Calculated properties

Compound  Symmetry  Case  Method  Remark  Highest phonon wavenumber at q = 0 (without LO–TO splitting) [1/cm]
tetragonal BaMg₂Ag₄  I4/mmm  -  PBEsol  without LO-TO splitting  331
Al6GaP3As4  R3m  -  PET-OMat-S (machine-learned potential)  without LO-TO splitting  443
tetragonal NdOCl  P4/nmm  -  r2SCAN  without LO-TO splitting  486
hexagonal LiCaAs  P6̄m2  -  PBEsol  without LO-TO splitting  454
tetragonal Ca₂ZnWO₆  I4/m  -  PET-MAD-S 1.6 (machine-learned potential)  without LO-TO splitting  843
rhombohedral KLaIn₂I₆  R3  -  PBEsol  without LO-TO splitting  130
monoclinic MgH₂Se₂O₈  P2₁/c  -  r2SCAN  without LO-TO splitting  3200
Ag2InF5  Cmcm  -  r2SCAN  has imaginary modes; without LO-TO splitting  521
high-pressure orthorhombic FeP₄  -  -  r2SCAN  without LO-TO splitting  524
monoclinic Y₂CoRhO₆  P2₁/c  -  r2SCAN+U  without LO-TO splitting  647
orthorhombic As₂Se₅  Fdd2  -  PBEsol  without LO-TO splitting  288
monoclinic ZnTa₂O₆  C2/m  -  r2SCAN  without LO-TO splitting  875
hexagonal Ti₂Se  P6₃/mmc  -  r2SCAN  without LO-TO splitting  334
trigonal InAl₂P₃  P3m1  P = 1 GPa  r2SCAN  without LO-TO splitting  451
SrNiPb3  I4mm  -  PET-OMat-S (machine-learned potential)  without LO-TO splitting  174
tetragonal Ga₄BAs₅  I4̄m2  +1% [100] uniaxial strain  GFN1-xTB (tight binding)  without LO-TO splitting  510